First-principles data

Formula & Symmetry & Theory & Unit cell volume (9 atoms) [Å³] \\
\hline
hexagonal Nb3Mo3Ge2Si & No. 189 & HSE06 & 139.8 \\